{"compound": "SnMgAg₂Te₄", "space_group": "I-4", "method": "r2SCAN with spin–orbit coupling", "remark": "The undoped crystal's own electrons and holes change the coefficient by 10 μV/K or more up to 10¹⁸ per cm³ at 600 K and up to 10¹⁹ at 900 K, and the second set's often at heavier doping and lower temperature too. Those values, of which some even have their sign reversed, hang on the gap, and on giving electrons and holes the same relaxation time. r2SCAN usually makes a gap too narrow. HSE06 gives these bands a gap of 0.89 eV", "intrinsic electrical conductivity in the a direction divided by the relaxation time at 300 K [×10¹⁸ per Ω m s]": 5.1e-05, "intrinsic electrical conductivity in the a direction divided by the relaxation time at 600 K [×10¹⁸ per Ω m s]": 0.024, "intrinsic electrical conductivity in the a direction divided by the relaxation time at 900 K [×10¹⁸ per Ω m s]": 0.26, "ratio of c-axis electrical conductivity to relaxation time at 300 K without doping [×10¹⁸ per Ω m s]": 5.4e-05, "ratio of c-axis electrical conductivity to relaxation time at 600 K without doping [×10¹⁸ per Ω m s]": 0.022, "ratio of c-axis electrical conductivity to relaxation time at 900 K without doping [×10¹⁸ per Ω m s]": 0.22}
{"compound": "Hg₂MgSe₃", "space_group": "Imm2", "method": "HSE06 with spin–orbit coupling", "undoped electrical conductivity over relaxation time at 600 K [×10¹⁸ per Ω m s]": 0.00066, "undoped electrical conductivity over relaxation time at 900 K [×10¹⁸ per Ω m s]": 0.022}